Formula  Space group  Method  Unit cell volume (20 atoms) [Å³]  Volume per atom [Å³]
ZnHg2Cd2Se5  I-4m2  PET-MAD-S 1.6 (machine-learned potential)  557.9  27.90